First-principles data

PtSi2Zr6 in No. 189 | rev-vdW-DF2 | conventional cell volume (9 atoms): 180.4 Å³
BaGaLi2 in No. 166 | SevenNet-l3i5 (machine-learned potential) | conventional cell volume (hexagonal axes, Z = 3): 326.4 Å³
GeSb2Se4 in No. 160 | rev-vdW-DF2 | conventional cell volume (hexagonal axes, 21 atoms): 546.9 Å³
KP3SiSn2 in No. 26 | GGA-PBE | conventional cell volume: 765.6 Å³ | number of formula units Z: 4
Ba2O8Pu3 in No. 12 | r²SCAN | conventional cell volume: 490.9 Å³ | number of atoms in the cell: 26
Ba16Mn7O32Sn in No. 12 | r2SCAN+U | conventional cell volume (Z = 2): 1664 Å³
AuBiO2 in No. 63 | r²SCAN | conventional cell volume: 283.5 Å³ | number of formula units Z: 4
Ge2MoSi2W in No. 99 | GGA-PBE | conventional cell volume: 87.07 Å³ | number of atoms in the cell: 6
Ca2NiRhZn in No. 44 | HSE | conventional cell volume: 198.1 Å³ | number of formula units Z: 2 | volume per atom: 19.81 Å³
Cd2Hg2STe3 in No. 1 | Stillinger-Weber (force field) | conventional cell volume: 251.2 Å³ | number of atoms in the cell: 8
(NO2)BrF6 in R-3 | PBE+D3 | conventional cell volume (hexagonal axes): 439.8 Å³ | number of formula units Z: 3
Cl2FeN2V in No. 187 | rev-vdW-DF2 | conventional cell volume (Z = 1): 91.81 Å³ | volume per atom: 15.30 Å³
halite (ClNa) | PBE+D3(BJ) | conventional cell volume (8 atoms): 172.5 Å³
Co2MoTi3 in No. 164 | MACE-MPA-0 (machine-learned potential) | conventional cell volume (Z = 2): 167.8 Å³
CaS2Sc in No. 123 | PET-MAD-S 1.6 (machine-learned potential) | conventional cell volume (4 atoms): 80.78 Å³
Ag3Sn4 in R-3m | r²SCAN | conventional cell volume (hexagonal axes, Z = 3): 506.7 Å³
Ag23F8KS8 in No. 1 | r²SCAN | conventional cell volume (Z = 1): 714.0 Å³ | volume per atom: 17.85 Å³
corundum O3V2 | SevenNet-l3i5 (machine-learned potential) (remark: doubtful: it relaxed to a cell whose proportions differ from the given one's by over 8%) | conventional cell volume (hexagonal axes, 30 atoms): 321.8 Å³ | volume per atom: 10.73 Å³
Si2W3 in No. 127 | PET-MAD-S 1.6 (machine-learned potential) | conventional cell volume (10 atoms): 142.4 Å³
O6Pb2SnZr in No. 25 | MACE-MPA-0 (machine-learned potential) | conventional cell volume: 147.3 Å³ | number of formula units Z: 1 | volume per atom: 14.73 Å³
F6Li2Pb in No. 162 | r²SCAN | conventional cell volume: 100.5 Å³ | number of atoms in the cell: 9 | volume per atom: 11.16 Å³
CuGaTi6 in No. 139 | r²SCAN | conventional cell volume: 1540 Å³ | number of atoms in the cell: 96
Mo3Co4Sn2 in P-3m1 | HSE | conventional cell volume: 131.1 Å³ | number of formula units Z: 1 | volume per atom: 14.57 Å³
Ba5In4S7Te4 in No. 44 | GGA-PBE | conventional cell volume: 1311 Å³ | number of atoms in the cell: 40
In3Te2Se2 in R-3m | GGA-PBEsol | conventional cell volume (hexagonal axes, Z = 3): 575.6 Å³ | volume per atom: 27.41 Å³
TlCdAsCl6 in P312 | GGA-PBEsol | conventional cell volume (9 atoms): 262.7 Å³ | volume per atom: 29.19 Å³
At2Hg in No. 122 | PET-MAD-S 1.6 (machine-learned potential) | conventional cell volume (Z = 4): 536.4 Å³
C2InZr3 in No. 194 | r²SCAN | conventional cell volume (12 atoms): 199.7 Å³
O3RuTl in No. 148 | r²SCAN | conventional cell volume (hexagonal axes): 503.1 Å³ | number of atoms in the cell: 30
CdZr3 in No. 139 | r²SCAN | conventional cell volume (Z = 2): 177.0 Å³ | volume per atom: 22.12 Å³
LiPd2Sn in No. 225 | r²SCAN | conventional cell volume: 249.4 Å³ | number of formula units Z: 4
Br4PbSr in No. 12 | DFT-LDA | conventional cell volume: 400.5 Å³ | number of formula units Z: 2 | volume per atom: 33.38 Å³